BaPdAg2In4 (R-3m) / PBEsol / formation energy per atom: -0.31 eV atom⁻¹
monoclinic ordered HfTa1.5Nb0.5C2 (C2) / r²SCAN / volume per atom: 13.7 Å3/atom
cubic CuGa12La4 (Im-3m) / r²SCAN (remark: metallic, and in good metals electrons carry most of the heat) / ratio of bulk to shear moduli (K/G): 1.64 / longitudinal sound velocity: 4.34 km s⁻¹ / transverse speed of sound: 2.52 km s⁻¹ / average sound speed v_avg: 2.80 km s⁻¹ / Debye temperature T_D: 303 K / minimum lattice contribution to the thermal conductivity: 0.69 W/mK
KLiNpTe3 (P21/m) / r2SCAN+rVV10 / average Bader volume of K: 22.8 Å3 / average Bader volume of Li: 3.9 Å3 / average Bader volume of Np: 22.4 Å3 / average Bader volume of Te: 50.5 Å3
tetragonal InLaPd6 (P4/mmm), substitutional Sn impurity at the In site, 1 out of 4 / optB86b-vdW (remark: doubtful: it includes the strain energy of another functional's geometry) / substitutional energy: -0.35 eV
tetragonal MnPt9Sc2 (I4/mmm), I4/mmm-ordered, unlike-pair fraction 67% / PET-OMat-S (machine-learned potential) (remark: not the ground state) / B_0: 163 GPa
orthorhombic N4PuSr3 (Fmm2) / r2SCAN shifted to the HSE06 gap / static refractive index n(0): 2.62 / ε_∞: 6.85 / index of refraction at 589 nm: 2.82 / Δn (long-wavelength limit): 0.131 / birefringence value (Δn) at λ = 589 nm: 0.329 / energy at which direct absorption first reaches 1 per micrometre: 1.57 eV
CsCl-type lead sulphide / r²SCAN (remark: has imaginary modes; may be too low, without LO-TO splitting) / phonon cutoff frequency: 241 cm⁻¹
Ba5Mg2 (Ibam) / r²SCAN / volume per atom: 51.6 Å3/atom
EuMnOSe (Cmc21) / r²SCAN / m_e*: 1.20 m0
In0.375Al0.3125Ga0.3125As/InP heterojunction (substrate: InP(110)) / HSE06 + spin-orbit coupling / conduction band offset (InP relative to In0.375Al0.3125Ga0.3125As): -0.013 eV / valence band offset (In0.375Al0.3125Ga0.3125As relative to InP): 0.318 eV / computed band gap E_g of In0.375Al0.3125Ga0.3125As: 1.079 eV / computed band gap E_g of InP: 1.384 eV
rhombohedral ordered Mg0.25Hg0.75S (R3m), uniaxial strain ∥ [1-100]: -1% / MACE-MPA-0 (machine-learned potential) / volume per atom: 26.1 Å3/atom